crystal  space group  case  method  λep (r2SCAN, with any SOC correction)
N3YZr2  P-3m1, trigonal  spin-orbit: if heavy  linear response in r2SCAN  0.72